First-principles data

Ti4Fe3Pd (P4/mmm) by r2SCAN => interband ε2 (0.5 eV) 28, interband ε2 (0.75 eV) 36, interband ε2 (1 eV) 33, interband ε2 (1.25 eV) 30, interband ε2 (1.5 eV) 32, interband ε2 (2 eV) 18
Y4RhIn3 (P4/mmm) by r2SCAN => interband ε2 (0.5 eV) 54, interband ε2 (0.75 eV) 39, interband ε2 (1 eV) 29, interband ε2 (1.25 eV) 27, interband ε2 (1.5 eV) 19, interband ε2 (2 eV) 16
Sr2IrSbN (P4/mmm) by r²SCAN+rVV10 => interband ε2 (3 eV) 8.1, interband ε2 (5 eV) 5.6
SrPd6Ag6 (Immm) by r2SCAN => interband ε2 (3 eV) 9.7, interband ε2 (5 eV) 4.5
ZrTaAs (Pnma) by r2SCAN => interband ε2 (3 eV) 15, interband ε2 (5 eV) 12
PdAu5Zn8 (I-4) by r2SCAN => interband ε2 (3 eV) 4.7, interband ε2 (5 eV) 4.0
LuTiGe (P4/nmm) by r2SCAN => interband ε2 (3 eV) 13, interband ε2 (5 eV) 8.2
HoNiAl2 (Cmcm) by r2SCAN => interband ε2 (0.5 eV) 38, interband ε2 (0.75 eV) 24, interband ε2 (1 eV) 19, interband ε2 (1.25 eV) 28, interband ε2 (1.5 eV) 31, interband ε2 (2 eV) 19
TiMnFeSi (F-43m) by r2SCAN => interband ε2 (0.5 eV) 26, interband ε2 (0.75 eV) 5.4, interband ε2 (1 eV) 5.9, interband ε2 (1.25 eV) 10, interband ε2 (1.5 eV) 14, interband ε2 (2 eV) 27
V2MoCo (P4/mmm) by r2SCAN => interband ε2 (0.5 eV) 61, interband ε2 (0.75 eV) 42, interband ε2 (1 eV) 59, interband ε2 (1.25 eV) 58, interband ε2 (1.5 eV) 45, interband ε2 (2 eV) 39
In5GaSn4 (P4/mmm) by r2SCAN => interband ε2 (3 eV) 5.7, interband ε2 (5 eV) 1.8
TiTaNbRh (F-43m) by r2SCAN => interband ε2 (0.5 eV) 80, interband ε2 (0.75 eV) 67, interband ε2 (1 eV) 73, interband ε2 (1.25 eV) 68, interband ε2 (1.5 eV) 36, interband ε2 (2 eV) 43
CaAg2InS4 (I-42m) by r2SCAN => interband ε2 (3 eV) 4.9, interband ε2 (5 eV) 8.2
ZrMn4Al (F-43m) by r2SCAN => interband ε2 (0.5 eV) 77, interband ε2 (0.75 eV) 58, interband ε2 (1 eV) 47, interband ε2 (1.25 eV) 41, interband ε2 (1.5 eV) 40, interband ε2 (2 eV) 27
HfTiC (Pmmn) by r2SCAN => interband ε2 (0.5 eV) 39, interband ε2 (0.75 eV) 33, interband ε2 (1 eV) 25, interband ε2 (1.25 eV) 22, interband ε2 (1.5 eV) 20, interband ε2 (2 eV) 14
Ti6MnP2 (P-62m) by r2SCAN => interband ε2 (3 eV) 17, interband ε2 (5 eV) 8.5
Ag2Zn5Ga (I4mm) by r2SCAN => interband ε2 (3 eV) 9.6, interband ε2 (5 eV) 2.0
Sc4NiAg3 (P4/mmm) by r2SCAN => interband ε2 (0.5 eV) 48, interband ε2 (0.75 eV) 17, interband ε2 (1 eV) 9.8, interband ε2 (1.25 eV) 6.0, interband ε2 (1.5 eV) 5.7, interband ε2 (2 eV) 6.4
Sc4Pt2Al (R-3m) by r2SCAN => interband ε2 (3 eV) 12, interband ε2 (5 eV) 9.3
Mg2Rh2In3 (C2/m) by r2SCAN => interband ε2 (3 eV) 12, interband ε2 (5 eV) 6.4
YIrSi (P4/nmm) by r2SCAN => interband ε2 (3 eV) 14, interband ε2 (5 eV) 8.5
TiAgAl2 (P4/mmm) by r2SCAN => interband ε2 (0.5 eV) 28, interband ε2 (0.75 eV) 26, interband ε2 (1 eV) 26, interband ε2 (1.25 eV) 26, interband ε2 (1.5 eV) 25, interband ε2 (2 eV) 21
Pd4Pt2Au3 (C2/m) by r2SCAN => interband ε2 (3 eV) 11, interband ε2 (5 eV) 4.8
Zr3CoRu2 (P4/mmm) by r2SCAN => interband ε2 (3 eV) 20, interband ε2 (5 eV) 13